Calculated properties

When ZrMoCN [R3m] is calculated with PBE, the conventional cell volume (hexagonal axes, Z = 3) is 136.5 Å³.